| Compound | Space group | Case | Method | Remark | Result |
|---|---|---|---|---|---|
| LiLa2O3H | Immm | +3% shear strain between [100] and [010] | PET-OMat-S (machine-learned potential) | - | energy relative to the unstrained cell 1.772 meV/atom; shear stress 1.543 GPa |
| Cd₅HgS₃Te₃ | Cm | +1.6% biaxial strain in the (001) plane | PBEsol | - | energy relative to the unstrained cell 2.593 meV/atom; mean in-plane stress, positive in tension 0.960 GPa |
| silicon carbide (SiC) | Imm2 | +0.8% biaxial strain in the (100) plane | PBEsol | - | energy relative to the unstrained cell 2.270 meV/atom; mean in-plane stress, positive in tension 4.214 GPa |
| MoReS₂Te₂ | Imm2 | -1.6% biaxial strain in the (001) plane | SevenNet-0 (machine-learned potential) | - | energy relative to the unstrained cell 1.714 meV/atom; mean in-plane stress, positive in tension -0.745 GPa |
| TaTiRu2 | Pmma | +0.5% biaxial strain in the (010) plane | PET-MAD-S 1.6 (machine-learned potential) | - | energy relative to the unstrained cell 0.741 meV/atom; mean in-plane stress, positive in tension 1.524 GPa |
| In₂SnGeGa₂Se₆ | Amm2 | +0.75% biaxial strain in the (001) plane | CHGNet 0.3.0 (machine-learned potential) | - | energy relative to the unstrained cell 0.621 meV/atom; mean in-plane stress, positive in tension 0.493 GPa |
| calcium tungstate (CaWO₄) | I4₁/a | +0.75% biaxial strain in the (001) plane | r2SCAN | - | energy relative to the unstrained cell 0.807 meV/atom; mean in-plane stress, positive in tension 1.308 GPa |
| IrRh₅Al₈ | P2/m | -1.5% biaxial strain in the (001) plane | r2SCAN | doubtful | energy relative to the unstrained cell 6.703 meV/atom |